* InAlN2 (Pmn21): PET-MAD-S 1.6 (machine-learned potential) unit cell volume 101.8 Å³, number of formula units Z 2
* ScNi4Au (F-43m): rev-vdW-DF2 unit cell volume (Z = 4) 310.5 Å³
* RuRh4Ni (Amm2): GGA-PBEsol conventional cell volume 156.6 Å³, number of formula units Z 2, volume per atom 13.05 Å³
* Ta (Im-3m): revPBE unit cell volume 37.03 Å³, number of atoms in the cell 2, volume per atom 18.52 Å³
* CaAgBiS3 (P21/m): r²SCAN cell volume V (12 atoms) 281.6 Å³
* Gd2PdAs2 (P63/mmc): r²SCAN unit cell volume 226.3 Å³, number of atoms in the cell 10
* Sc2TaRu3 (P4/mmm): r²SCAN unit-cell volume (6 atoms) 96.72 Å³
* cubic double perovskite Ba2YNbO6: r²SCAN unit cell volume 605.6 Å³, number of atoms in the cell 40, volume per atom 15.14 Å³